We ran GGA-PBEsol on molybdenum mononitride (MoN) [P6_3/mmc, #194] and found that its unit cell volume is 78.84 Å³ and its number of atoms in the cell is 8.